First-principles data

r2SCAN+rVV10 predicts that amorphous silicon magnesium boron oxynitride (Si0.5Mg0.32B0.18O1.451N0.093) (remark: a learned potential made the glass) has a mass per unit volume of 2.574 g/cm3, a Young's modulus of elasticity of 80.403 GPa, an average cation CN of 4.068, a mean bond length of 1.750 angstrom and a formation energy E_f of -2.759 eV/atom.
r2SCAN+rVV10 predicts that CuMgInTe3 (Cm, No. 8) has a crystal density of 5.22 g/cm3, an energy relative to competing phases of 27 meV per atom and an E_coh of 3.22 eV/atom.
r2SCAN+rVV10 predicts that SnCF8 (Pc, No. 7) has a crystal density of 3.49 g/cm3, an energy relative to competing phases of 37 meV per atom and an E_coh of 4.14 eV/atom.
DFT (r2SCAN) predicts that Hf3O (Cmmm, No. 65) has a crystal density of 13.44 g/cm3, an energy relative to competing phases of 26 meV per atom, an E_coh of 6.92 eV/atom and a N(EF) of 0.42 per eV per atom.
r2SCAN+rVV10 gives GeV2Se5 (P2_1/m, No. 11) a crystal density of 5.29 g/cm3, an energy relative to competing phases of -1 meV per atom and an E_coh of 4.17 eV/atom.
DFT (r2SCAN) predicts that V2IrRh (Cmmm, No. 65) (2/2 superlattice) has a crystal density of 12.23 g/cm3, a mean distance to the closest neighbouring atom of 2.478 angstrom, a cell parameter a of 5.737 angstrom, a unit-cell edge length b of 6.708 angstrom, a lattice parameter c of 11.21 angstrom and an average nearest-neighbor distance around Ir (CN = 13) of 2.726 angstrom.
r2SCAN+D3(BJ) predicts that Zr2VSSe5 (P3m1) has a crystal density of 5.232 g/cm3, a mean distance to the closest neighbouring atom of 2.602 angstrom, a cell parameter a of 3.674 angstrom, a lattice parameter c of 17.93 angstrom and an average Zr-site bond length (6 nearest neighbors) of 2.667 angstrom.
DFT (r2SCAN) predicts that Pb16PtZr12Ti3O48 (P1, No. 1) has a crystal density of 8.09 g/cm3, an energy relative to competing phases of 36 meV per atom and an E_coh of 5.93 eV/atom.
r2SCAN+rVV10 gives amorphous Si0.68Al0.32O1.84 (remark: a learned potential made the glass) a volumetric mass density of 2.33 g/cm3.
DFT (r2SCAN) gives Sr2Al2SiO7 (P2_1, No. 4) a crystal density of 3.79 g/cm3, an energy relative to competing phases of -22 meV per atom and an E_coh of 6.27 eV/atom.
r2SCAN+rVV10 predicts that AgZn2AlTe4 (I-42m) has a crystal density of 5.52 g/cm3, an energy relative to competing phases of 5 meV per atom and an E_coh of 3.00 eV/atom.
DFT (r2SCAN) predicts that Cu2ZnZrSe4 (Aem2, No. 39) has a crystal density of 5.366 g/cm3, a mean distance to the closest neighbouring atom of 2.415 angstrom, a cell parameter a of 7.950 angstrom, a unit-cell edge length b of 8.156 angstrom and a lattice parameter c of 11.45 angstrom.
DFT (r2SCAN) gives Co15Ni2Pd (P-31m, No. 162) a crystal density of 9.13 g/cm3, an energy relative to competing phases of 46 meV per atom, an E_coh of 4.65 eV/atom and a N(EF) of 0.68 per eV per atom.
DFT-PBEsol gives Ta2Cd (Fmmm) a crystal density of 14.36 g/cm3, a mean distance to the closest neighbouring atom of 2.818 angstrom, a cell parameter a of 3.488 angstrom, a unit-cell edge length b of 4.473 angstrom, a lattice parameter c of 14.06 angstrom and an average Cd-site bond length (12 nearest neighbors) of 3.035 angstrom.
DFT (r2SCAN) predicts that InGaAlP3 (C222_1, No. 20) has a crystal density of 3.825 g/cm3, a mean distance to the closest neighbouring atom of 2.398 angstrom, a cell parameter a of 5.629 angstrom, a unit-cell edge length b of 16.74 angstrom, a lattice parameter c of 5.610 angstrom and an average P-site bond length (4 nearest neighbors) of 2.430 angstrom.
DFT (r2SCAN) predicts that MgAlTi6N8 (Fm-3m) has a crystal density of 4.99 g/cm3, an energy relative to competing phases of 55 meV per atom, an E_coh of 6.25 eV/atom and a N(EF) of 0.27 per eV per atom.
r2SCAN+rVV10 gives WMoO4 (Amm2) a crystal density of 8.319 g/cm3, a mean distance to the closest neighbouring atom of 2.027 angstrom, a cell parameter a of 2.821 angstrom, a unit-cell edge length b of 9.985 angstrom, a lattice parameter c of 4.873 angstrom and an average O-site bond length (3 nearest neighbors) of 2.036 angstrom.
r2SCAN+rVV10 predicts that amorphous Ge32S39Te29 (remark: a learned potential made the glass) has a mass per unit volume of 4.022 g/cm3, a Young's modulus of elasticity of 20.720 GPa, a mean coordination number of 2.637, a mean bond length of 2.405 angstrom and a formation energy E_f of -0.146 eV/atom.
DFT (r2SCAN) predicts that Sc4GeS2 (Cmcm, No. 63) has a crystal density of 3.87 g/cm3, an energy relative to competing phases of 27 meV per atom, an E_coh of 5.24 eV/atom and a N(EF) of 0.65 per eV per atom.
DFT (r2SCAN) gives Zr5B4 (Pnma, No. 62) a crystal density of 6.22 g/cm3, an energy relative to competing phases of 156 meV per atom, an E_coh of 6.47 eV/atom and a N(EF) of 0.70 per eV per atom.
DFT (r2SCAN) predicts that Be8SiC5 (I-4m2) has a crystal density of 2.63 g/cm3, an energy relative to competing phases of 78 meV per atom and an E_coh of 5.44 eV/atom.
DFT (r2SCAN) predicts that Ba2ZnGa7 (P-4m2) has a crystal density of 6.21 g/cm3, an energy relative to competing phases of 1 meV per atom, an E_coh of 3.03 eV/atom and a N(EF) of 0.31 per eV per atom.
DFT (r2SCAN) gives amorphous Ni0.45Fe0.31B0.24 (remark: a learned potential made the glass) a mass per unit volume of 7.827 g/cm3, a mean coordination number of 11.95, a mean bond length of 2.399 angstrom and a formation energy E_f of -0.048 eV/atom.
DFT (r2SCAN) gives Cu3RhF8 (C222) a crystal density of 4.72 g/cm3.